ZnCdSb2 (Pca21) (temperature: 600, bands: hse06, carriers: electrons, doping: 19) was studied in r2SCAN's bands fitted to HSE06's (with spin-orbit coupling), where its band gap used in the calculation (HSE06 with spin-orbit coupling) equals 0.38 eV.
SnGeTe2 (R3m) (temperature: 900, bands: hse06, carriers: holes, doping: 19) was studied in r2SCAN's bands fitted to HSE06's (with spin-orbit coupling), where its band gap used in the calculation (HSE06 with spin-orbit coupling) equals 0.45 eV.